First-principles data

V8Ga2Al (C2/m) | r2SCAN meta-GGA | V 3d contribution to N(EF) in states per eV per V atom: 0.66 | Ga 4s contribution to N(EF) in states per eV per Ga atom: 0.007 | Ga 4p contribution to N(EF) in states per eV per Ga atom: 0.078 | Al 3p contribution to N(EF) in states per eV per Al atom: 0.083
LaAuAl6 (P4/mmm) | r2SCAN meta-GGA | D_calc: 5.14 g/cc | formation energy ΔEcp relative to the most competing phases: 33 meV per atom | cohesive energy: 4.03 eV per atom | electronic density of states at the Fermi level N(EF): 0.24 per eV per atom
Pt6InGa (P4/mmm) | r2SCAN meta-GGA | plasma frequency ωp: 4.37 eV | vF,rms: 3.87 ×10⁵ m/s | ρλ: 10.7 ×10⁻¹⁶ Ω m² | smallest intraband plasma frequency: 4.20 eV | maximum plasma frequency: 4.45 eV | ρλ along the most favorable axis: 10.4 ×10⁻¹⁶ Ω m²
K2SnBrI3 (Immm) | HLE16 | directional harmonic mean hole mass ⟨1/mh*⟩⁻¹: 0.233 m0
PdGeS2Se (C2/m) | vdW-DF-cx | atomic volume: 21.8 Å3/atom
C10H12N4O5S (P1) | HSE06 hybrid DFT | computed minimum vertical gap between the valence and conduction bands: 4.27 eV | computed band gap including spin-orbit coupling: 4.18 eV
Sc4GeN3 (P63/mmc) | r2SCAN meta-GGA | shear modulus G: 120 GPa | E-modulus: 289 GPa
HfAu6Al (C2/m) | r2SCAN meta-GGA | principal component of the electric field gradient at the hafnium site: 5.83 ×10²¹ V/m² | magnitude of CQ(Hf): 475 MHz | highest ν_NQR(Hf): 96.8 MHz | principal component of the electric field gradient at the aluminum site: 1.33 ×10²¹ V/m² | electric field gradient asymmetry η at the aluminum nucleus: 0.86